Computed values

Compound  Symmetry  Case  Method  Sommerfeld coefficient γ [mJ/(mol K²)]
CrRhZr2  Cmmm, orthorhombic  -  PBEsol+DMFT  17.008
NbPd4  I4/m, tetragonal  -  PBEsol+DMFT  7.605
Ti6IrCo  I4/mmm  (100) surface, 4.3 Å film  PBEsol+DMFT  33.856
IrMoO5  Amm2, orthorhombic  at 2 GPa  PBEsol+DMFT  4.487
Al5NiSc3  P-62m, hexagonal  -  PBEsol+DMFT  7.668
Nb2Ti  Fd-3m, cubic  -  PBEsol+DMFT  19.848
La3Ru2Si3  C2/m  -  PBEsol+DMFT  8.920
Se3Ti2  R-3c, rhombohedral  -  PBEsol+DMFT  16.515
Te3V2  C2/m, monoclinic  -  PBEsol+DMFT  11.205
Hf2RhZr  P4/mmm, tetragonal  -  PBEsol+DMFT  9.268
InPd2  Fd-3m, cubic  -  PBEsol+DMFT  5.829
Hf2PtSe6Te2V  Pm, monoclinic  -  PBEsol+DMFT  46.15
Sc2FeGa4Sn2  I4/mmm  -  PBEsol+DMFT  6.219
Se2Ti  P63mc, hexagonal  +1.6% biaxial strain in the (0001) plane  PBEsol+DMFT  1.545
PtRh2Sc3  P4/mmm, tetragonal  -  PBEsol+DMFT  8.478
Au5Mo  P-62m, hexagonal  +1% biaxial strain in the (0001) plane  PBEsol+DMFT  21.762
CaMgN2Rh2  P4/mmm, tetragonal  -  PBEsol+DMFT  7.896
CoMo4Nb  Cmmm, orthorhombic  -  PBEsol+DMFT  35.292
NbSc4Si4V3  I-42m, tetragonal  -  PBEsol+DMFT  47.35
Co4Pd  Immm  -  PBEsol+DMFT  122.05
MoCo2  Immm  +2% biaxial strain in the (001) plane  PBEsol+DMFT  23.148
CuRh8  I4/mmm, tetragonal  -  PBEsol+DMFT  45.432
Hf3N4V  P-6m2, hexagonal  on the lattice of Hf3NbN4  PBEsol+DMFT  18.576
Fe4IrTi  F-43m, cubic  +2.4% uniaxial strain along [001], other dimensions held  PBEsol+DMFT  125.34